Q: What does r²SCAN+rVV10 give for C12H6O2Br4 [C2]?
A: The hole mass (along a) is 0.96 m_e, the hole mass (along b) is 2.3 m_e and the hole mass (normal to the ab plane) is 13 m_e.

Q: What does r²SCAN+U+rVV10 give for RbZnNiCl6 [C2]?
A: The hole mass (along a) is 5.1 m_e.